When Fe₂CuLi₇O₁₀ (space group P1̄, triclinic) is calculated with r2SCAN+U, the ρ_calc is 3.77 g/cm3 and the E_hull (compound itself excluded from the hull) is 64 meV per atom.

We ran r2SCAN+rVV10 on InTlRb₂Te₄ (space group I4̄2m, tetragonal) and found that its ρ_calc is 5.71 g/cm3 and its E_hull (compound itself excluded from the hull) is 3 meV per atom.

When Au₂CsF₇ (space group C2/c, monoclinic) is calculated with r2SCAN meta-GGA, the ρ_calc is 6.08 g/cm3, the E_hull (compound itself excluded from the hull) is 43 meV per atom and the cohesion energy is 2.97 eV per atom.

We ran r2SCAN+rVV10 on CaTl₂Te₂ (space group R3̄m, rhombohedral) and found that its ρ_calc is 6.86 g/cm3 and its cohesion energy is 3.33 eV per atom.

When ThK₂Sb₂ (space group P3̄m1, trigonal) is calculated with r2SCAN+rVV10, the ρ_calc is 4.96 g/cm3, the E_hull (compound itself excluded from the hull) is 86 meV per atom and the cohesion energy is 3.49 eV per atom.

When BeTiSi₂ (space group I4/mmm, tetragonal) is calculated with r2SCAN meta-GGA, the ρ_calc is 3.60 g/cm3, the cohesion energy is 4.75 eV per atom and the DOS(E_F) is 0.24 per eV per atom.

We ran r2SCAN+rVV10 on Hg₃Cl₂ (space group C2/m, monoclinic) and found that its ρ_calc is 8.46 g/cm3, its E_hull (compound itself excluded from the hull) is 20 meV per atom and its cohesion energy is 1.54 eV per atom.

When Ti₂B₂H (space group R3̄m, rhombohedral) (spin-paired calculation) is calculated with r2SCAN meta-GGA, the ρ_calc is 4.42 g/cm3, the cohesion energy is 5.64 eV per atom and the DOS(E_F) is 0.564 per eV per atom.

We ran DFT (PBE) on Mg₂Sr₂LiN₃ (space group P6₃/mmc, hexagonal) and found that its ρ_calc is 3.86 g/cm3, its E_hull (compound itself excluded from the hull) is 52 meV per atom and its cohesion energy is 3.52 eV per atom.

We ran vdW-DF3-opt2 on BaAs4O6Te (space group P6/mmm) and found that its ρ_calc is 5.38 g/cm3 and its E_hull (compound itself excluded from the hull) is 8 meV per atom.

We ran r2SCAN meta-GGA on Na2CdPb (space group Fm-3m) and found that its ρ_calc is 5.84 g/cm3, its E_hull (compound itself excluded from the hull) is 133 meV per atom, its cohesion energy is 1.62 eV per atom and its DOS(E_F) is 0.51 per eV per atom.

When LaPt3Si (space group P4mm) is calculated with r2SCAN meta-GGA, the ρ_calc is 13.33 g/cm3, the cohesion energy is 6.30 eV per atom and the DOS(E_F) is 0.62 per eV per atom.

When beryllium sulphate (BeSO₄) (space group P3₁21, trigonal) is calculated with DFT (PBE), the ρ_calc is 2.60 g/cm3, the E_hull (compound itself excluded from the hull) is 24 meV per atom and the cohesion energy is 5.00 eV per atom. Experimentally, BeSO4 (tetragonal, I-4) has a density of 2.443 g/cm³.

When antimonyl iodide (SbOI) (space group C2/m, monoclinic) is calculated with r2SCAN+rVV10, the ρ_calc is 5.93 g/cm3 and the cohesion energy is 3.30 eV per atom.

We ran r2SCAN meta-GGA on ThCd₄Cu₃O₁₂ (space group Im3̄, cubic) and found that its ρ_calc is 7.41 g/cm3, its E_hull (compound itself excluded from the hull) is 307 meV per atom, its cohesion energy is 3.90 eV per atom and its DOS(E_F) is 0.39 per eV per atom.

When CuRhY₃ (space group R3, rhombohedral) is calculated with r2SCAN meta-GGA, the ρ_calc is 6.09 g/cm3, the E_hull (compound itself excluded from the hull) is 35 meV per atom, the cohesion energy is 4.80 eV per atom and the DOS(E_F) is 1.03 per eV per atom.